First-principles data

Task: estimate the PET-OMat-S (machine-learned potential) result for cubic AsIn2Sb [F-43m, no. 216].
Answer: cell volume V 2118 Å³, number of formula units Z 16 and volume per atom 33.09 Å³

Task: estimate the PBEsol result for cubic ErNbRu2 [Fm-3m, no. 225].
Answer: volume of the conventional unit cell 265.8 Å³ and number of formula units Z 4

Q: What does PBEsol give for monoclinic Al3As2Sb [Cm, no. 8]?
A: The unit cell volume is 597.8 Å³, the number of atoms in the cell is 24 and the volume per atom is 24.91 Å³.

Task: estimate the PET-OMAD-S (machine-learned potential) result for hexagonal SiW [P-6m2, no. 187].
Answer: unit cell volume 29.12 Å³ and number of atoms in the cell 2

Q: What does r2SCAN+rVV10 give for orthorhombic potassium hexafluoroplatinate [Pnma, no. 62]?
A: The conventional cell volume (Z = 4) is 573.5 Å³ and the volume per atom is 15.93 Å³.

Q: What does GFN1-xTB (tight binding) give for orthorhombic O8SnTi3 [Cmmm, no. 65]?
A: The cell volume (Z = 2) is 221.8 Å³.

Task: estimate the PBE result for Ba2SmBiO6 [C2/m].
Answer: unit-cell volume 336.0 Å³ and number of formula units Z 2

Q: What does PBEsol+D3 give for tetragonal Al4Ba2GeSi3 [P-4m2, no. 115]?
A: The cell volume (10 atoms) is 213.5 Å³.